Calculated properties

| Formula | Symmetry | Theory | Remark | Result |
|---|---|---|---|---|
| V2MoRu3Si3 | Amm2 | r²SCAN | - | unit cell volume (18 atoms) 245.8 Å³ |
| Nb₄Sn₃O₁₆ | #12 | HSE | - | unit cell volume (Z = 2) 566.3 Å³ |
| HgPAs | #160 | PET-OMat-S (machine-learned potential) | doubtful: it relaxed to a cell whose proportions differ from the given one's by over 8% | unit cell volume (hexagonal axes) 250.8 Å³; number of formula units Z 3 |
| Pd5Si | R32 | r2SCAN+SOC | - | unit cell volume (hexagonal axes) 259.2 Å³; number of formula units Z 3; volume per atom 14.40 Å³ |
| IrNiW | #44 | r²SCAN | - | unit cell volume (Z = 2) 81.06 Å³ |
| NiFeMn₂ | #8 | MEAM (force field) | - | unit cell volume 95.40 Å³; number of atoms in the cell 8 |
| ZnCdSeTe | #156 | GGA-PBEsol | - | unit cell volume 112.3 Å³; number of formula units Z 1; volume per atom 28.07 Å³ |
| GeAs2O7 | P21/c | r²SCAN | - | unit cell volume (40 atoms) 602.4 Å³ |
| NdHI₂ | #194 | MACE-MPA-0+D3(BJ) (machine-learned potential) | - | unit cell volume 221.3 Å³; number of atoms in the cell 8 |
| AsPO₄ | #63 | r2SCAN+rVV10 | - | unit cell volume (24 atoms) 306.2 Å³ |
| HgAu₂SiS₂Se₂ | #42 | HSE | - | unit cell volume (32 atoms) 759.7 Å³ |
| CrLiRbO₄ | #159 | vdW-DF-cx | - | unit cell volume (14 atoms) 232.9 Å³ |
| SnSc₂N | #166 | r²SCAN | - | unit cell volume (hexagonal axes, Z = 3) 203.9 Å³; volume per atom 16.99 Å³ |
| TiO₂ | #62 | Buckingham (force field) | - | unit cell volume 205.3 Å³; number of formula units Z 4 |
| LaMnOTe2 | C2/m | PET-OMat-S (machine-learned potential) | - | unit cell volume (Z = 4) 470.5 Å³ |
| Sn₂Mn₂Sm | #139 | PET-OMat-S (machine-learned potential) | - | unit cell volume (Z = 2) 220.7 Å³ |
| Mg₃Ba₂O₅ | #63 | r²SCAN | - | unit cell volume (Z = 4) 570.8 Å³ |
| AgCu2PS4 | I-42m | N12 | - | unit cell volume (16 atoms) 289.1 Å³ |
| SnInSrBa | #38 | r²SCAN | - | unit cell volume (8 atoms) 307.1 Å³; volume per atom 38.39 Å³ |
| Pb₂Hg₂SSeTe₂ | #35 | GGA-PBEsol | - | unit cell volume (16 atoms) 567.0 Å³; volume per atom 35.44 Å³ |
| RuTi | #62 | SOGGA11 | - | unit cell volume 122.8 Å³; number of atoms in the cell 8; volume per atom 15.35 Å³ |
| Ga₂V | #191 | GGA-PBE | - | unit cell volume 44.80 Å³; number of atoms in the cell 3; volume per atom 14.93 Å³ |
| breithauptite (NiSb) | - | r²SCAN | - | unit cell volume (Z = 2) 68.48 Å³ |
| GaAl₂Zn₃Au₃Ti₃ | #2 | GGA-PBEsol | - | unit cell volume (24 atoms) 368.4 Å³ |
| ZrHf₁₄MnO₃₂ | #1 | r²SCAN | - | unit cell volume 549.1 Å³; number of formula units Z 1; volume per atom 11.44 Å³ |
| C6H6NO5P | Fdd2 | r2SCAN+rVV10 | - | unit cell volume (304 atoms) 2885 Å³ |
| AlGa₂BP₄ | #156 | r2SCAN+SOC | - | unit cell volume (Z = 1) 145.6 Å³; volume per atom 18.20 Å³ |
| Ta₂ThCaO₈ | #5 | r²SCAN | - | unit cell volume (24 atoms) 311.0 Å³; volume per atom 12.96 Å³ |
| Mn3GaN | P4/mmm | HSE12s | not the ground state | unit cell volume 74.21 Å³; number of atoms in the cell 5; volume per atom 14.84 Å³ |
| PtNiGe | P4/nmm | SevenNet-0 (machine-learned potential) | - | unit cell volume 83.70 Å³; number of atoms in the cell 6 |
| Pb₃Sn₂CGe₄ | #44 | PET-OMAD-S (machine-learned potential) | - | unit cell volume 547.0 Å³; number of atoms in the cell 20 |
| RbFeIrAs2 | I-4m2 | r²SCAN | - | unit cell volume 224.6 Å³; number of formula units Z 2 |